Ba(OH)2 [P212121, orthorhombic] / GGA-PBE / mass per unit volume: 4.33 g cm⁻³ / decomposition energy ΔEd (compound minus competing phases): 20 meV per atom / crystal binding energy relative to isolated atoms: 4.31 eV atom⁻¹ [observed: Ba(OH)2 (phase not stated): density 4.5 g/cm³ (298 K)]
BaMn2GeAs [P4/mmm, tetragonal] / GGA-PBE / mass per unit volume: 5.99 g cm⁻³ / decomposition energy ΔEd (compound minus competing phases): 52 meV per atom / crystal binding energy relative to isolated atoms: 3.73 eV atom⁻¹ / electronic density of states at the Fermi level N(EF): 0.32 per eV per atom
CuCoP2O7 [P1, triclinic] / r²SCAN+U / mass per unit volume: 4.08 g cm⁻³
GaAlS3 [Cmc21, orthorhombic] / r²SCAN+rVV10 / mass per unit volume: 3.28 g cm⁻³ / crystal binding energy relative to isolated atoms: 4.24 eV atom⁻¹
CrPSe4 [C2/m, monoclinic] / r²SCAN+rVV10 / mass per unit volume: 4.70 g cm⁻³ / decomposition energy ΔEd (compound minus competing phases): -40 meV per atom / crystal binding energy relative to isolated atoms: 3.44 eV atom⁻¹
Rb2KAgO2 [Ibam, orthorhombic] / r2SCAN meta-GGA / mass per unit volume: 4.29 g cm⁻³ / crystal binding energy relative to isolated atoms: 2.80 eV atom⁻¹
Li4MnNH3 [Pmmn, orthorhombic] / r²SCAN+rVV10 / mass per unit volume: 2.08 g cm⁻³ / crystal binding energy relative to isolated atoms: 2.90 eV atom⁻¹ / electronic density of states at the Fermi level N(EF): 0.063 per eV per atom
Ti3Rh5 [Pbam, orthorhombic] / r2SCAN meta-GGA / mass per unit volume: 9.52 g cm⁻³ / decomposition energy ΔEd (compound minus competing phases): -45 meV per atom / crystal binding energy relative to isolated atoms: 5.99 eV atom⁻¹ / electronic density of states at the Fermi level N(EF): 0.49 per eV per atom
YBe2Si2 [P4/nmm, tetragonal] / r2SCAN meta-GGA / mass per unit volume: 3.75 g cm⁻³ / crystal binding energy relative to isolated atoms: 4.56 eV atom⁻¹ / electronic density of states at the Fermi level N(EF): 0.26 per eV per atom
Ir3InGaS2 [R-3m] / r2SCAN meta-GGA / mass per unit volume: 11.35 g cm⁻³ / decomposition energy ΔEd (compound minus competing phases): 107 meV per atom / crystal binding energy relative to isolated atoms: 5.00 eV atom⁻¹ / electronic density of states at the Fermi level N(EF): 0.63 per eV per atom
ordered W0.5Mo0.5Ge0.5Si0.5 [Pmm2, orthorhombic] / r2SCAN meta-GGA / mass per unit volume: 10.30 g cm⁻³ / average distance from each atom to its closest neighbor: 2.528 angstrom / a-axis length: 3.171 angstrom / cell length b: 3.514 angstrom / c: 5.505 angstrom / average of the 6 shortest interatomic distances from the Ge site: 2.560 angstrom
HfAuIn [F-43m, cubic] / GGA-PBEsol / mass per unit volume: 12.48 g cm⁻³
CeFeSnH2 [Cmcm] / r2SCAN meta-GGA / mass per unit volume: 7.02 g cm⁻³ / decomposition energy ΔEd (compound minus competing phases): 109 meV per atom / crystal binding energy relative to isolated atoms: 3.69 eV atom⁻¹ / electronic density of states at the Fermi level N(EF): 0.19 per eV per atom
cubic Li2S, biaxially strained by -1.5% in the (110) plane / GGA-PBEsol / mass per unit volume: 1.731 g cm⁻³ / lattice strain perpendicular to the (110) planes: 0.692 % [observed: unstrained Li2S (Fm-3m): density 1.66 g/cm³ (given as specific gravity)]
Li2Sr2AlN3 [P3m1, trigonal] / r²SCAN+rVV10 / mass per unit volume: 4.13 g cm⁻³ / decomposition energy ΔEd (compound minus competing phases): 175 meV per atom / crystal binding energy relative to isolated atoms: 3.96 eV atom⁻¹
ScCoB4 [Cmmm, orthorhombic] / r2SCAN meta-GGA / mass per unit volume: 4.76 g cm⁻³ / crystal binding energy relative to isolated atoms: 6.24 eV atom⁻¹ / electronic density of states at the Fermi level N(EF): 0.26 per eV per atom
PbMgGe2O6 [C2/m, monoclinic] / r²SCAN+rVV10 / mass per unit volume: 6.03 g cm⁻³ / decomposition energy ΔEd (compound minus competing phases): 77 meV per atom / crystal binding energy relative to isolated atoms: 4.98 eV atom⁻¹
Pb2SnC12ClF5 [P1, triclinic], NM calculation / r²SCAN+rVV10 / mass per unit volume: 4.78 g cm⁻³ / crystal binding energy relative to isolated atoms: 6.12 eV atom⁻¹
CuAl2PN4 [I-4, tetragonal] / r2SCAN meta-GGA / mass per unit volume: 4.28 g cm⁻³ / decomposition energy ΔEd (compound minus competing phases): 16 meV per atom / crystal binding energy relative to isolated atoms: 5.14 eV atom⁻¹
LuU4O4S5 [I4/mmm, tetragonal] / r2SCAN meta-GGA / mass per unit volume: 8.89 g cm⁻³ / crystal binding energy relative to isolated atoms: 6.53 eV atom⁻¹ / electronic density of states at the Fermi level N(EF): 0.32 per eV per atom
Ac2CoMnO6 [P-1, triclinic] / r²SCAN+U / mass per unit volume: 8.96 g cm⁻³ / decomposition energy ΔEd (compound minus competing phases): -66 meV per atom
U2Si [C2/m], no spin / r2SCAN meta-GGA / mass per unit volume: 14.46 g cm⁻³ / crystal binding energy relative to isolated atoms: 5.39 eV atom⁻¹ / electronic density of states at the Fermi level N(EF): 2.00 per eV per atom
ZrBeB [P-6m2, hexagonal] / r2SCAN meta-GGA / mass per unit volume: 5.23 g cm⁻³ / crystal binding energy relative to isolated atoms: 5.86 eV atom⁻¹ / electronic density of states at the Fermi level N(EF): 0.35 per eV per atom
Sr2Ir3Zn14 [R-3m, rhombohedral] / r2SCAN meta-GGA / mass per unit volume: 8.84 g cm⁻³ / crystal binding energy relative to isolated atoms: 2.71 eV atom⁻¹ / electronic density of states at the Fermi level N(EF): 0.49 per eV per atom
Cs2LiLuI6 [Fm-3m, cubic] / r²SCAN+rVV10 / mass per unit volume: 4.92 g cm⁻³ / decomposition energy ΔEd (compound minus competing phases): 3 meV per atom / crystal binding energy relative to isolated atoms: 3.29 eV atom⁻¹
ordered ZnSe0.8S0.2 [R3m, rhombohedral] / r2SCAN meta-GGA / mass per unit volume: 5.08 g cm⁻³ / decomposition energy ΔEd (compound minus competing phases): 8 meV per atom / crystal binding energy relative to isolated atoms: 2.91 eV atom⁻¹
LiIrS2 [P-3m1, trigonal] / r2SCAN meta-GGA / mass per unit volume: 6.88 g cm⁻³ / crystal binding energy relative to isolated atoms: 4.54 eV atom⁻¹
MnSiF6 [Pnn2, orthorhombic] / r²SCAN+U / mass per unit volume: 3.36 g cm⁻³ / decomposition energy ΔEd (compound minus competing phases): 26 meV per atom
clinopyroxene MnGeO3 / r²SCAN+U / mass per unit volume: 4.88 g cm⁻³ / decomposition energy ΔEd (compound minus competing phases): -17 meV per atom [observed: MnGeO3 (orthopyroxene (enstatite type), Pbca): density 4.777 g/cm³ (X-ray lattice constants)]
Ru3Rh4P4 [P-6m2] / r2SCAN meta-GGA / mass per unit volume: 9.44 g cm⁻³ / decomposition energy ΔEd (compound minus competing phases): 197 meV per atom / crystal binding energy relative to isolated atoms: 5.44 eV atom⁻¹ / electronic density of states at the Fermi level N(EF): 0.57 per eV per atom
Ni2GaSi [Fm-3m], no spin / r2SCAN meta-GGA / mass per unit volume: 7.86 g cm⁻³ / crystal binding energy relative to isolated atoms: 4.53 eV atom⁻¹ / electronic density of states at the Fermi level N(EF): 0.29 per eV per atom
P4O8 [C2/c, monoclinic] / r2SCAN meta-GGA / mass per unit volume: 2.42 g cm⁻³ / decomposition energy ΔEd (compound minus competing phases): 65 meV per atom / crystal binding energy relative to isolated atoms: 4.93 eV atom⁻¹ [observed: P4O8 (phase not stated): density 2.54 g/cm³ (single crystal, 296 K)]